First-principles data

Compound & Space group & Functional & Computed energy gap [eV] \\
\hline
pyrite-type osmium diselenide & - & HSE06+D3 & 0.69 \\
HgAgCuGeS$_{4}$ & I$\bar{4}$, no. 82 & HSE06 hybrid DFT & 1.12 \\